monoclinic NbNi15Sb4 (C2/m) by DFT (r2SCAN) => shear modulus 63 GPa, Young's modulus 171 GPa
Na4ZnP6O18·6H2O (P-1) by DFT (r2SCAN) => shear modulus 17.7 GPa, Young's modulus 44.9 GPa, Poisson ratio 0.27, density 2.35 g/cm³, hydrostatic bulk modulus 31.7 GPa, universal anisotropy index 0.58
MnCo (Pm-3m) by r2SCAN+rVV10 => shear modulus 124 GPa, Young's modulus 311 GPa
La8Au2Zn (C2/m) by DFT (r2SCAN) => shear modulus 16.3 GPa, Young's modulus 42.2 GPa, Poisson ratio 0.29, density 7.60 g/cm³, hydrostatic bulk modulus 33.4 GPa, universal anisotropy index 0.62
hexagonal Y2MgAl3 (P63/mmc) by DFT (r2SCAN) => shear modulus 50.6 GPa, Young's modulus 123 GPa, Poisson ratio 0.21, density 3.67 g/cm³, hydrostatic bulk modulus 71.5 GPa, universal anisotropy index 0.08
monoclinic Pd8Cu2Te (C2/m) by DFT (r2SCAN) => shear modulus 39.9 GPa, Young's modulus 111 GPa, Poisson ratio 0.39, density 11.2 g/cm³, hydrostatic bulk modulus 164 GPa, universal anisotropy index 1.8
triclinic Fe13Ti7O30 (P1) by DFT (r2SCAN) => shear modulus 78 GPa, Young's modulus 206 GPa
orthorhombic BaSc2Te4 (Pnma) by r2SCAN+rVV10 => shear modulus 26.8 GPa, Young's modulus 67.9 GPa, Poisson ratio 0.26, density 5.49 g/cm³, hydrostatic bulk modulus 48.1 GPa, universal anisotropy index 0.09
orthorhombic CrMnRu2 (Amm2) by DFT (r2SCAN) => shear modulus 103 GPa, Young's modulus 260 GPa, Poisson ratio 0.26, density 9.63 g/cm³, hydrostatic bulk modulus 181 GPa, universal anisotropy index 0.53
cubic Cs2NaCrCl6 (Fm-3m) by r2SCAN+U+rVV10 => shear modulus 16.7 GPa, Young's modulus 41.7 GPa, Poisson ratio 0.25, density 3.45 g/cm³, hydrostatic bulk modulus 27.4 GPa, universal anisotropy index 0.06
Zr2Mn3Ge (P63/mmc) by DFT (r2SCAN) => shear modulus 81 GPa, Young's modulus 189 GPa
tetragonal ordered Mg0.5Hg0.25Cd0.25S (I-42m) by DFT-PBEsol => shear modulus 17 GPa, Young's modulus 47 GPa
MgCu7 (Fm-3m) by DFT (r2SCAN) => shear modulus 46.6 GPa, Young's modulus 125 GPa, Poisson ratio 0.34, density 8.03 g/cm³, hydrostatic bulk modulus 135 GPa, universal anisotropy index 2.7
tetragonal Zr2CN (P4/mmm) by DFT (r2SCAN) => shear modulus 184 GPa, Young's modulus 443 GPa, Poisson ratio 0.20, density 6.89 g/cm³, hydrostatic bulk modulus 249 GPa, universal anisotropy index 0.04
orthorhombic Ba2InSi (Amm2) by DFT (r2SCAN) => shear modulus 18.2 GPa, Young's modulus 45.1 GPa, Poisson ratio 0.24, density 4.71 g/cm³, hydrostatic bulk modulus 28.7 GPa, universal anisotropy index 0.48
Sr2CoIrO6 (P-1) by r2SCAN+U => shear modulus 44.5 GPa, Young's modulus 121 GPa, Poisson ratio 0.36, density 7.05 g/cm³, hydrostatic bulk modulus 146 GPa, universal anisotropy index 2.0